Crystal; Space group; Functional; Remark; Result
Cd4HgSTe4; Imm2; PET-MAD-S 1.6 (machine-learned potential); -; "conventional cell volume 662.9 Å³; number of formula units Z 2"
MgO; Pm-3m; r²SCAN; -; "conventional cell volume 18.06 Å³; number of formula units Z 1"
Ti2IrRh; Fm-3m; rMS-RPBEl; -; "conventional cell volume 238.1 Å³; number of atoms in the cell 16"
Zr3Fe2Si3; Cmcm; r²SCAN; -; conventional cell volume (Z = 4) 512.6 Å³
Pt3Cu; R-3m; r²SCAN; -; "conventional cell volume (hexagonal axes) 173.7 Å³; number of formula units Z 3"
cubic Cs3Sb; Fm-3m; GGA-PBEsol; -; "conventional cell volume 739.7 Å³; number of formula units Z 4"
BaBePH; P3m1; GGA-PBE; -; conventional cell volume (Z = 1) 69.32 Å³
Rb2Pb2PAs; P3m1; PET-MAD-S 1.6 (machine-learned potential); -; conventional cell volume (6 atoms) 206.6 Å³
PdCu3Al4; P4/mmm; r²SCAN; -; "conventional cell volume (8 atoms) 105.9 Å³; volume per atom 13.24 Å³"
PbSn2CdS4; P2/m; PET-OMAD-S (machine-learned potential); -; "conventional cell volume 185.2 Å³; number of formula units Z 1"
VRu3; P63/mmc; r2SCAN+SOC; -; "conventional cell volume 107.4 Å³; number of atoms in the cell 8"
Sb4AlP2As3; I-4m2; GGA-PBEsol; -; conventional cell volume (20 atoms) 547.9 Å³
EuTl3; P63/mmc; r²SCAN; -; "conventional cell volume 249.0 Å³; number of formula units Z 2"
InRhO3; Pnma; r²SCAN; -; "conventional cell volume 220.8 Å³; number of formula units Z 4; volume per atom 11.04 Å³"
Ta3B2Si; P-3m1; PET-OMat-S (machine-learned potential); -; "conventional cell volume (Z = 1) 82.49 Å³; volume per atom 13.75 Å³"
YSc2Mg12Si; P21/m; r²SCAN; -; "conventional cell volume 743.4 Å³; number of formula units Z 2"
InGaN2; P3m1; GGA-PBEsol; -; "conventional cell volume 54.28 Å³; number of formula units Z 1"
Sn2ZrTiO6; I4mm; GGA-PBEsol; -; "conventional cell volume 268.8 Å³; number of atoms in the cell 20"
FeGa3; P42/mnm; PBE0; -; conventional cell volume (Z = 4) 246.9 Å³
WIr5; Cmmm; PET-OMAD-S (machine-learned potential); -; conventional cell volume (Z = 2) 171.1 Å³
Gd2AsO5; P4/n; r²SCAN; -; "conventional cell volume 409.9 Å³; number of atoms in the cell 32"
Nb5Cr; Cmmm; HSE06; -; "conventional cell volume (Z = 2) 201.7 Å³; volume per atom 16.81 Å³"
Zr2Hf4SeS; Amm2; HSE06; -; conventional cell volume (16 atoms) 313.7 Å³
Ca2FeRh3; R-3m; GGA-PBEsol; not the ground state; "conventional cell volume (hexagonal axes, Z = 3) 305.1 Å³; volume per atom 16.95 Å³"
Ru6BSi2; P-62m; r²SCAN; -; "conventional cell volume 110.8 Å³; number of atoms in the cell 9; volume per atom 12.31 Å³"
YSc4N5; I4/m; GGA-PBEsol; -; "conventional cell volume 236.8 Å³; number of formula units Z 2"
SrH2CdO2Cl2; P3m1; HSE06; -; "conventional cell volume (Z = 1) 135.3 Å³; volume per atom 16.91 Å³"
Hf6Co4Si3Ge3; Amm2; GGA-PBEsol; -; "conventional cell volume 484.9 Å³; number of formula units Z 2"
Ta2Ga3; P-1; r2SCAN-L; -; "conventional cell volume (Z = 1) 81.88 Å³; volume per atom 16.38 Å³"
CaZn2GaSi; I-4m2; GAM; -; "conventional cell volume (Z = 2) 183.2 Å³; volume per atom 18.32 Å³"
Ti3MoS4Se2Te2; Cm; rVV10; -; "conventional cell volume 536.9 Å³; number of atoms in the cell 24"
La2YSnN; P4/mmm; TM; -; "conventional cell volume (Z = 1) 123.8 Å³; volume per atom 24.77 Å³"